DFT results

Formula & Symmetry & System & Functional & Remark & Result \\
\hline
hexagonal YAgSn & P6$_3$mc & - & r2SCAN & - & plasma energy 1.8 eV; root mean square Fermi speed 0.49 ×10⁶ m/s; states of both spins at Fermi level 0.12 per eV per atom; electron phonon coupling lambda 0.08; transport electron phonon coupling 0.09; phonon energy below which half of the transport coupling lies 12 meV \\
orthorhombic Sc$_3$AlSi$_2$ & Immm & - & r2SCAN & - & calculated band gap 0.00 eV \\
MgZn4Se3Te2 & Cm & +1% biaxial strain in the (001) plane & r2SCAN & - & static permittivity 9.6 \\
La2Pt4GaSn3 & P-4m2 & - & r2SCAN & - & absorption of a small sphere in water (400 to 700 nm) 23 μm²/μm³; absorption of a small sphere in water (700 to 1350 nm) 6.9 μm²/μm³ \\
monoclinic NaMgTiCl$_6$ & C2/c & - & r²SCAN+U & - & energy of formation -2.03 eV/atom \\
monoclinic Mg$_{30}$HgZnSe$_{31}$ & Cm & - & r²SCAN+rVV10 & - & net moment 0.00 μB/atom \\
YMg30CrO32 & P4/mmm & - & r²SCAN+U & - & energy of formation -2.96 eV/atom \\
high-temperature hexagonal barium monoaluminate & - & under +1.8% shear between [1$\bar{1}$00] and [0001] & PBEsol & without LO-TO splitting & top optical phonon 946 cm-1 \\
cubic AuNi$_3$ & Pm$\bar{3}$m & with the lattice vectors of AuCu$_3$ & HSE06 & - & density of states within about 0.2 eV of the Fermi level 0.678 states/eV per atom; spin polarisation near the Fermi level -61.70 %; largest spin moment on one atom 0.904 μB \\
trigonal ScTi & P$\bar{3}$m1 & superlattice with 4/4 periodicity & PBEsol & - & volume 19.9 Å³/atom \\
Cu$_2$CdSnS$_4$ (001) (I$\bar{4}$2m) on top of BaH$_2$ (100) (Pnma) & - & - & r²SCAN+rVV10 with HSE06 band edges & - & valence offset (film less substrate) 0.984 eV; conduction offset (film less substrate) -1.83 eV \\
orthorhombic BiMnS$_2$Cl & Pnma & (001)-oriented surface, Bi-terminated, with SCl beneath, from the bulk band edges & r2SCAN & - & surface ionization energy 4.66 eV \\
triclinic C$_{17}$H$_8$Fe$_2$O$_5$ & P$\bar{1}$ & - & r²SCAN+rVV10 & - & electron mass (at 20° from [1−10]) 7.7 m_e; electron mass (at 23° from [011]) 24 m_e; electron mass (at 8° from [11−1]) 39 m_e \\
cubic Ba$_2$SrCa & F$\bar{4}$3m & - & r²SCAN+SOC & doubtful & mean Fermi velocity 2.055 10⁵ m/s \\
cubic HfTaF$_6$ & Fm$\bar{3}$m & - & LDA & doubtful: it includes the strain energy of another functional's geometry & energy of formation -3.01 eV/atom \\
tetragonal AgMnZnAsTe$_4$ & I$\bar{4}$ & - & HSE06 & - & net moment 0.62 μB/atom \\